Simulation summary

Bi2ZnSr (No. 139) by r2SCAN+rVV10 → volumetric mass density 8.10 g/cc, signed distance to the hull of all other phases (positive above) 18 meV atom⁻¹, cohesive energy E_c 2.72 eV atom⁻¹, total density of states (TDOS) at E_F 0.16 per eV per atom
Mg4Os2Be (I4/mmm) by r2SCAN+rVV10 → volumetric mass density 6.25 g/cc, cohesive energy E_c 3.69 eV atom⁻¹, total density of states (TDOS) at E_F 0.537 per eV per atom
Co2Pr2Si2I (No. 11) by DFT (r2SCAN) → volumetric mass density 6.28 g/cc, signed distance to the hull of all other phases (positive above) 9 meV atom⁻¹, total density of states (TDOS) at E_F 0.24 per eV per atom
Pb2MnI6 (R-3m) by r2SCAN+rVV10 → volumetric mass density 5.82 g/cc, signed distance to the hull of all other phases (positive above) 24 meV atom⁻¹, cohesive energy E_c 2.78 eV atom⁻¹
CNI (No. 160) by rev-vdW-DF2 → volumetric mass density 3.34 g/cc
Be2Ir2Zr (No. 139) by DFT (r2SCAN) → volumetric mass density 11.98 g/cc, cohesive energy E_c 6.22 eV atom⁻¹, total density of states (TDOS) at E_F 0.29 per eV per atom
VTiCP (No. 164) by DFT (r2SCAN) → volumetric mass density 5.01 g/cc, signed distance to the hull of all other phases (positive above) -7 meV atom⁻¹, cohesive energy E_c 6.06 eV atom⁻¹, total density of states (TDOS) at E_F 0.26 per eV per atom
Au2PdO4 (No. 83) by DFT-PBEsol → volumetric mass density 8.67 g/cc
NaBP2O7 (No. 54) by r2SCAN+rVV10 → volumetric mass density 2.28 g/cc, signed distance to the hull of all other phases (positive above) 51 meV atom⁻¹, cohesive energy E_c 5.57 eV atom⁻¹
K3Nb3O12B2 (No. 157) by r2SCAN+rVV10 → volumetric mass density 3.85 g/cc, signed distance to the hull of all other phases (positive above) 4 meV atom⁻¹, cohesive energy E_c 6.28 eV atom⁻¹
ordered K0.5Li2.5Sn (No. 166) by DFT (r2SCAN) → volumetric mass density 2.82 g/cc, signed distance to the hull of all other phases (positive above) 82 meV atom⁻¹, cohesive energy E_c 2.22 eV atom⁻¹, total density of states (TDOS) at E_F 0.62 per eV per atom
CaSrNCl (No. 11) by r2SCAN+rVV10 → volumetric mass density 3.56 g/cc, signed distance to the hull of all other phases (positive above) 12 meV atom⁻¹, cohesive energy E_c 4.38 eV atom⁻¹
IrLaAsO (No. 129) by DFT (r2SCAN) → volumetric mass density 9.65 g/cc, signed distance to the hull of all other phases (positive above) -72 meV atom⁻¹, cohesive energy E_c 6.24 eV atom⁻¹, total density of states (TDOS) at E_F 0.28 per eV per atom
CoCsO2 (No. 141) by r2SCAN+U → volumetric mass density 4.97 g/cc
ZnSe6 (C2) by DFT (r2SCAN) → volumetric mass density 5.02 g/cc, signed distance to the hull of all other phases (positive above) 93 meV atom⁻¹, cohesive energy E_c 2.53 eV atom⁻¹
VOCl (Pmmn) by DFT-PBE → volumetric mass density 3.02 g/cc, signed distance to the hull of all other phases (positive above) 29 meV atom⁻¹, cohesive energy E_c 5.12 eV atom⁻¹, total density of states (TDOS) at E_F 0.81 per eV per atom [lab value: density 3.44 g/cm³ (FeOCl type, 298 K, pycnometer)]
Sb4TeSe2 (No. 166) by r2SCAN+D4 → volumetric mass density 6.16 g/cc, signed distance to the hull of all other phases (positive above) 38 meV atom⁻¹, total density of states (TDOS) at E_F 0.02 per eV per atom
lithium orthoantimonate (Li3SbO4) (No. 15) by DFT (r2SCAN) → volumetric mass density 4.57 g/cc, signed distance to the hull of all other phases (positive above) -38 meV atom⁻¹, cohesive energy E_c 4.35 eV atom⁻¹
thallium(I) hexafluoroantimonate (TlSbF6) (No. 5) by DFT (r2SCAN) → volumetric mass density 4.51 g/cc, signed distance to the hull of all other phases (positive above) 29 meV atom⁻¹, cohesive energy E_c 3.68 eV atom⁻¹
GaMgLi2 (No. 216) by DFT (r2SCAN) → volumetric mass density 2.62 g/cc, cohesive energy E_c 2.18 eV atom⁻¹, total density of states (TDOS) at E_F 0.28 per eV per atom
rhombohedral nickel monoselenide by DFT (r2SCAN) → volumetric mass density 7.15 g/cc, cohesive energy E_c 3.93 eV atom⁻¹, total density of states (TDOS) at E_F 0.39 per eV per atom [lab value: density 7.114 g/cm³ (γ, millerite type, powder, X-ray); NiSe (phase not stated): cohesive energy 728 kJ/mol (heats of formation)]
PtOs3Hf2Sc2 (No. 123) by DFT (r2SCAN) → volumetric mass density 14.81 g/cc, cohesive energy E_c 7.23 eV atom⁻¹, total density of states (TDOS) at E_F 0.15 per eV per atom
Co2MnScSi2 (No. 11) by DFT (r2SCAN) → volumetric mass density 5.72 g/cc, cohesive energy E_c 4.93 eV atom⁻¹, total density of states (TDOS) at E_F 0.166 per eV per atom
WMoSi (R3m) by DFT-PBEsol → volumetric mass density 11.53 g/cc, mean NN distance 2.656 angstrom, unit cell dimension a 2.813 angstrom, c 19.40 angstrom, mean distance d_avg of the 6 nearest atoms from the Si site 2.660 angstrom
Rb3Cl2F5 (P-3m1) by DFT (r2SCAN) → volumetric mass density 2.82 g/cc, cohesive energy E_c 2.93 eV atom⁻¹
manganese(IV) oxide (MnO2) (No. 12) by r2SCAN+U → volumetric mass density 3.93 g/cc, signed distance to the hull of all other phases (positive above) 19 meV atom⁻¹ [lab value: MnO2 (phase not stated): density 4.9 g/cm³ (298 K)]
Gd2CO (No. 166) by DFT (r2SCAN) → volumetric mass density 8.89 g/cc, cohesive energy E_c 6.43 eV atom⁻¹, total density of states (TDOS) at E_F 0.07 per eV per atom
CuNa2BP2 (No. 72) by r2SCAN+rVV10 → volumetric mass density 3.26 g/cc, signed distance to the hull of all other phases (positive above) 235 meV atom⁻¹, cohesive energy E_c 3.53 eV atom⁻¹
MnHfAs2 (No. 186) by DFT (r2SCAN) → volumetric mass density 8.17 g/cc, signed distance to the hull of all other phases (positive above) 49 meV atom⁻¹, cohesive energy E_c 4.62 eV atom⁻¹, total density of states (TDOS) at E_F 0.18 per eV per atom
BiNbO4 (Pnc2) by r2SCAN+U → volumetric mass density 7.38 g/cc, signed distance to the hull of all other phases (positive above) 37 meV atom⁻¹ [lab value: BiNbO4 (phase not stated): density 7.297 g/cm³ (from XRD lattice parameters)]
tetraphosphorus nonaoxide (P4O9) (No. 166) by r2SCAN+D4 → volumetric mass density 2.63 g/cc, signed distance to the hull of all other phases (positive above) 61 meV atom⁻¹
AgLaTe2 (P-421m) by DFT (r2SCAN) → volumetric mass density 6.17 g/cc, cohesive energy E_c 4.01 eV atom⁻¹